Computed values

PBEsol predicts that Au₂HgSiTe₄ (I-42m, no. 121) has a unit-cell volume of 483.9 Å³ and a number of formula units Z of 2. LDA predicts that K₂NiCl₄ (P4/mmm, no. 123) has a unit-cell volume (Z = 1) of 176.9 Å³. r2SCAN gives MgZn₂O₃ (Cmc2₁, no. 36) a unit-cell volume (24 atoms) of 283.4 Å³. r2SCAN predicts that Sc₄PN₃ (Pm-3m, no. 221) has a unit-cell volume of 107.2 Å³ and a number of formula units Z of 1. r²SCAN+rVV10 gives AgHg₈Cd₇Se₈S₈ (P1, no. 1) a unit-cell volume (32 atoms) of 855.7 Å³ and a volume per atom of 26.74 Å³. r²SCAN+rVV10 predicts that C₃₀H₂₄Cl₂N₈O₂ (P-1, no. 2) has a unit-cell volume (66 atoms) of 669.2 Å³. LAK predicts that Zr₂MoPt (Fm-3m, no. 225) has a unit-cell volume of 305.2 Å³ and a number of atoms in the cell of 16. r2SCAN predicts that Mg₂CdHgTe₄ (Pm, no. 6) has a unit-cell volume of 278.4 Å³, a number of atoms in the cell of 8 and a volume per atom of 34.80 Å³. r2SCAN predicts that NiAuSn₄ (P4/mmm, no. 123) has a unit-cell volume of 136.0 Å³ and a number of atoms in the cell of 6. PW91 predicts that CsCl-type TiRu has a unit-cell volume of 29.26 Å³ and a number of formula units Z of 1. r²SCAN+rVV10 gives Pb₇S₃Se₄ (C2/m, no. 12) a unit-cell volume of 777.0 Å³ and a number of formula units Z of 2. rigid-ion Morse (force field) gives delafossite ScCuO₂ (R-3m, no. 166) a unit-cell volume (hexagonal axes) of 152.7 Å³ and a number of atoms in the cell of 12. PBEsol predicts that BeAl₂Te₄ (I-4, no. 82) has a unit-cell volume of 393.9 Å³ and a number of formula units Z of 2. rev-vdW-DF2 predicts that TaMoSTe3 (P3m1) has a unit-cell volume (Z = 1) of 145.4 Å³ and a volume per atom of 24.23 Å³. HSE06 predicts that MgZnHf₂N₄ (C2, no. 5) has a unit-cell volume (16 atoms) of 219.5 Å³. PET-OMAD-S (machine-learned potential) gives K2AgInCl6 (Fm-3m) a unit-cell volume of 1082 Å³, a number of formula units Z of 4 and a volume per atom of 27.05 Å³. MACE-MPA-0 (machine-learned potential) gives Sn3SSe2 (P-3m1) a unit-cell volume of 160.9 Å³, a number of atoms in the cell of 6 and a volume per atom of 26.82 Å³. r²SCAN+U predicts that SrCaMn₂O₆ (Pmc2₁, no. 26) has a unit-cell volume (20 atoms) of 213.2 Å³. BLYP predicts that Cs2HgCl4 (Pnma) has a unit-cell volume of 1216 Å³ and a number of formula units Z of 4. r2SCAN predicts that CsCu₂BiCl₆ (R-3, no. 148) has a unit-cell volume (hexagonal axes, Z = 3) of 997.7 Å³ and a volume per atom of 33.26 Å³. PET-MAD-S 1.6 (machine-learned potential) predicts that β-MoGe₂ has a unit-cell volume (Z = 2) of 90.12 Å³. SevenNet-l3i5 (machine-learned potential) predicts that Sr₂HfLaO₆ (Fm-3m, no. 225) has a unit-cell volume (40 atoms) of 674.8 Å³. HSE06 gives ZrCuGaAl (Pmmm, no. 47) a unit-cell volume (4 atoms) of 65.03 Å³ and a volume per atom of 16.26 Å³. MACE-MPA-0 (machine-learned potential) predicts that SrSbS4 (P-1) (remark: doubtful: it relaxed to a cell whose proportions differ from the given one's by over 8%) has a unit-cell volume of 323.3 Å³ and a number of formula units Z of 2.